Computed values

Calculations on orthorhombic Lu6Ni2Sn (space group Immm, No. 71) with PBEsol+DMFT at 600 K with a fixed double counting, paramagnetic yield a paramagnet's gap by DMFT of 0.0 eV, a mass enhancement by DMFT of 1.03, an electronic heat capacity coefficient γ by DMFT, per formula unit of 18.0 mJ/(mol K²), a largest instantaneous local moment along one axis by DMFT of 1.02 μB and a paramagnet's largest lasting local moment along one axis by DMFT of 0.05 μB.

With PBEsol+DMFT at 600 K with a fixed double counting, paramagnetic, we obtain for trigonal MgTi2CN2 (space group P-3m1, No. 164) a paramagnet's gap by DMFT of 0.0 eV, a mass enhancement by DMFT of 1.05, an electronic heat capacity coefficient γ by DMFT, per formula unit of 1.4 mJ/(mol K²), a largest instantaneous local moment along one axis by DMFT of 1.48 μB and a paramagnet's largest lasting local moment along one axis by DMFT of 0.05 μB.

Calculations on orthorhombic Ti3Ta3Mn6Ge5Si (space group Amm2, No. 38) (double counting: fixed, bands: r2scan, kelvin: 600) with r2SCAN+DMFT at 600 K with a fixed double counting, paramagnetic yield a paramagnet's gap by DMFT of 0.0 eV, a paramagnet's largest lasting local moment along one axis by DMFT of 0.96 μB and a largest instantaneous local moment along one axis by DMFT of 2.19 μB.

With PBEsol+DMFT at 600 K with J = 0.73 eV and a fixed double counting, paramagnetic, we obtain for hexagonal TiMnGe (space group P-62m, No. 189) (j: 0.73, double counting: fixed, kelvin: 600) a paramagnet's gap by DMFT of 0.0 eV, a mass enhancement by DMFT of 3.50, an electronic heat capacity coefficient γ by DMFT, per formula unit of 28.3 mJ/(mol K²), a paramagnet's largest lasting local moment along one axis by DMFT of 1.90 μB and a largest instantaneous local moment along one axis by DMFT of 2.66 μB.

In the lab, Co (P63/mmc) shows a band gap of 0 eV (a metal, no gap). With r2SCAN+DMFT at 600 K with J = 1.25 eV and a fixed double counting, paramagnetic, we obtain for hcp Co (j: 1.25, double counting: fixed, kelvin: 600) a paramagnet's gap by DMFT of 0.0 eV, a paramagnet's largest lasting local moment along one axis by DMFT of 0.82 μB and a largest instantaneous local moment along one axis by DMFT of 1.67 μB.

Calculations on cubic CdTi2Se4 (space group Fd-3m, No. 227) (double counting: fixed, bands: pbesol, kelvin: 600) with PBEsol+DMFT at 600 K with a fixed double counting, paramagnetic yield a paramagnet's gap by DMFT of 0.0 eV, a mass enhancement by DMFT of 2.13, an electronic heat capacity coefficient γ by DMFT, per formula unit of 52.3 mJ/(mol K²), a paramagnet's largest lasting local moment along one axis by DMFT of 0.78 μB and a largest instantaneous local moment along one axis by DMFT of 1.57 μB.

With PBEsol+DMFT at 600 K with a fixed double counting, paramagnetic, we obtain for hexagonal Nb3V2N6 (space group P63/mcm, No. 193) a paramagnet's gap by DMFT of 0.0 eV, a mass enhancement by DMFT of 1.40, an electronic heat capacity coefficient γ by DMFT, per formula unit of 21.7 mJ/(mol K²), a largest instantaneous local moment along one axis by DMFT of 1.72 μB and a paramagnet's largest lasting local moment along one axis by DMFT of 0.38 μB.

With r2SCAN+DMFT at 600 K with a fixed double counting, paramagnetic, we obtain for tetragonal Pd8Si (space group I4/mmm, No. 139) a paramagnet's gap by DMFT of 0.0 eV, a mass enhancement by DMFT of 1.09, an electronic heat capacity coefficient γ by DMFT, per formula unit of 16.7 mJ/(mol K²), a largest instantaneous local moment along one axis by DMFT of 0.66 μB and a paramagnet's largest lasting local moment along one axis by DMFT of 0.05 μB.

Calculations on hexagonal MnCu4In (space group P63mc, No. 186) (double counting: following, bands: r2scan, kelvin: 600) with r2SCAN+DMFT at 600 K, paramagnetic yield a paramagnet's gap by DMFT of 0.0 eV, a paramagnet's largest lasting local moment along one axis by DMFT of 4.50 μB and a largest instantaneous local moment along one axis by DMFT of 4.57 μB.

Calculations on rhombohedral Ba2RhGe (space group R3m, No. 160) with PBEsol+DMFT at 600 K with a fixed double counting, paramagnetic yield a paramagnet's gap by DMFT of 0.0 eV, a mass enhancement by DMFT of 1.10, an electronic heat capacity coefficient γ by DMFT, per formula unit of 13.9 mJ/(mol K²), an instantaneous local moment by DMFT of 1.075 μB and a lasting local moment by DMFT of 0.10 μB.

With r2SCAN+DMFT at 600 K with a fixed double counting, paramagnetic, we obtain for rhombohedral Nb3V2Mn7 (space group R3m, No. 160) (double counting: fixed, bands: r2scan, kelvin: 600) a paramagnet's gap by DMFT of 0.0 eV and a largest instantaneous local moment along one axis by DMFT of 2.13 μB.

With PBEsol+DMFT at 600 K with U = 6.5 eV, paramagnetic, we obtain for orthorhombic CaTi2O4 (space group Cmcm, No. 63) (u: 6.5, double counting: following, bands: pbesol, kelvin: 600) a paramagnet's gap by DMFT of 0.0 eV, a mass enhancement by DMFT of 3.08, an electronic heat capacity coefficient γ by DMFT, per formula unit of 35.1 mJ/(mol K²), a paramagnet's largest lasting local moment along one axis by DMFT of 0.60 μB and a largest instantaneous local moment along one axis by DMFT of 1.32 μB.

With PBEsol+DMFT at 600 K, paramagnetic, we obtain for Ca2TiVN4 (space group P21/m) (double counting: following, bands: pbesol, kelvin: 600) a paramagnet's gap by DMFT of 0.0 eV, a mass enhancement by DMFT of 1.37, an electronic heat capacity coefficient γ by DMFT, per formula unit of 7.2 mJ/(mol K²), a paramagnet's largest lasting local moment along one axis by DMFT of 0.30 μB and a largest instantaneous local moment along one axis by DMFT of 1.64 μB.

With r2SCAN+DMFT at 600 K with a fixed double counting, paramagnetic, we obtain for monoclinic Ni5Pt2 (space group C2/m, No. 12) a paramagnet's gap by DMFT of 0.0 eV.

Calculations on L12 TaCo3 (space group Pm-3m) (double counting: fixed, bands: r2scan, kelvin: 600) with r2SCAN+DMFT at 600 K with a fixed double counting, paramagnetic yield a paramagnet's gap by DMFT of 0.0 eV, a mass enhancement by DMFT of 1.40, an electronic heat capacity coefficient γ by DMFT, per formula unit of 8.7 mJ/(mol K²), a lasting local moment by DMFT of 0.20 μB and a largest instantaneous local moment along one axis by DMFT of 1.40 μB.

Calculations on LuNiGa (space group Pnma) with PBEsol+DMFT at 600 K with a fixed double counting, paramagnetic yield a paramagnet's gap by DMFT of 0.0 eV, a mass enhancement by DMFT of 1.09, an electronic heat capacity coefficient γ by DMFT, per formula unit of 4.4 mJ/(mol K²), a largest instantaneous local moment along one axis by DMFT of 1.01 μB and a paramagnet's largest lasting local moment along one axis by DMFT of 0.04 μB.

With PBEsol+DMFT at 600 K with a fixed double counting, paramagnetic, we obtain for Ni3C (space group R-3c) a paramagnet's gap by DMFT of 0.0 eV, a mass enhancement by DMFT of 1.36, an electronic heat capacity coefficient γ by DMFT, per formula unit of 8.1 mJ/(mol K²), a largest instantaneous local moment along one axis by DMFT of 1.05 μB and a paramagnet's largest lasting local moment along one axis by DMFT of 0.07 μB.

With PBEsol+DMFT at 600 K with a fixed double counting, paramagnetic, we obtain for tetragonal Ni4Cd (space group I4/m, No. 87) a paramagnet's gap by DMFT of 0.0 eV, a mass enhancement by DMFT of 2.03, an electronic heat capacity coefficient γ by DMFT, per formula unit of 54.4 mJ/(mol K²), a largest instantaneous local moment along one axis by DMFT of 1.00 μB and a paramagnet's largest lasting local moment along one axis by DMFT of 0.25 μB.

With r2SCAN+DMFT at 600 K with a fixed double counting, paramagnetic, we obtain for rhombohedral CaVN2 (space group R-3m, No. 166) (double counting: fixed, bands: r2scan, kelvin: 600) a paramagnet's gap by DMFT of 0.0 eV, a paramagnet's largest lasting local moment along one axis by DMFT of 0.47 μB and a largest instantaneous local moment along one axis by DMFT of 1.68 μB.

Calculations on cubic MnO3 (space group Pm-3m, No. 221) (j: 1.1, double counting: fixed, bands: pbesol, kelvin: 600) with PBEsol+DMFT at 600 K with J = 1.1 eV and a fixed double counting, paramagnetic yield a paramagnet's gap by DMFT of 0.0 eV, a mass enhancement by DMFT of 1.48, an electronic heat capacity coefficient γ by DMFT, per formula unit of 14.8 mJ/(mol K²), a paramagnet's largest lasting local moment along one axis by DMFT of 0.89 μB and a largest instantaneous local moment along one axis by DMFT of 2.20 μB.

Calculations on cubic Ti3Sn (space group Pm-3m, No. 221) with PBEsol+DMFT at 600 K with a fixed double counting, paramagnetic yield a paramagnet's gap by DMFT of 0.0 eV, a mass enhancement by DMFT of 1.37, an electronic heat capacity coefficient γ by DMFT, per formula unit of 18.7 mJ/(mol K²), a largest instantaneous local moment along one axis by DMFT of 1.70 μB and a paramagnet's largest lasting local moment along one axis by DMFT of 0.39 μB.

Calculations on tetragonal TiPd5Se (space group P4/mmm, No. 123) (double counting: fixed, bands: r2scan, kelvin: 600) with r2SCAN+DMFT at 600 K with a fixed double counting, paramagnetic yield a paramagnet's gap by DMFT of 0.0 eV, a mass enhancement by DMFT of 1.08, an electronic heat capacity coefficient γ by DMFT, per formula unit of 6.7 mJ/(mol K²), a paramagnet's largest lasting local moment along one axis by DMFT of 0.07 μB and a largest instantaneous local moment along one axis by DMFT of 1.52 μB.

Calculations on tetragonal IrV2O6 (space group P42/mnm, No. 136) (double counting: fixed, bands: r2scan, kelvin: 600) with r2SCAN+DMFT at 600 K with a fixed double counting, paramagnetic yield a paramagnet's gap by DMFT of 0.0 eV, a paramagnet's largest lasting local moment along one axis by DMFT of 0.45 μB and a largest instantaneous local moment along one axis by DMFT of 1.57 μB.

Calculations on tetragonal Rh2FeGa (space group I4/mmm, No. 139) with PBEsol+DMFT at 600 K with a fixed double counting, paramagnetic yield a paramagnet's gap by DMFT of 0.0 eV, a largest instantaneous local moment along one axis by DMFT of 3.10 μB and a paramagnet's largest lasting local moment along one axis by DMFT of 2.98 μB.